Simulation summary

Crystal & Symmetry & Theory & Remark & Result \\
\hline
LiNi2BiO4 & C2/m & DFT (r2SCAN) & another spin order may be lower & M_tot per f.u. 1.00 μ_B \\
La2Al2Br & R-3m & DFT (PBE) & - & total spin moment 0.00 μB/formula unit \\
CeIr2 & Fd-3m & optB86b-vdW & - & magnetic moment 0.00 μB/formula unit \\
monoclinic CdHgCuTe3 & C2/m & r²SCAN+rVV10 & - & total spin moment 0.00 μB per formula unit \\